Calculated properties

Compound & Space group & Case & Theory & Electron mobility in the photodiode [cm²/Vs] & Mobility μ$_p$ of holes in the photodiode material [cm²/Vs] \\
\hline
rhombohedral Bi$_2$SnS$_4$ & R-3m, rhombohedral & wavelength: 940, thickness: 800, diameter: 10, bias: 2.8, gap: HSE06, bands: hse06 & AMSET (on HSE06's bands) & 64.3 & 17.0 \\
monoclinic Ag$_2$Ga$_2$TeS$_3$ & C2, monoclinic & - & AMSET (on HSE06's bands) & 300.9 & 36.9 \\
tetragonal Cd$_4$Ge$_3$SiAs$_8$ & P-4, tetragonal & wavelength: 850, thickness: 800, diameter: 10, bias: 2.8, gap: HSE06, bands: hse06 & AMSET (on HSE06's bands) & 5326.8 & 594.6 \\
BaGa2O4 & P63 & - & AMSET (on r2SCAN's bands) & 29.3 & 1.0 \\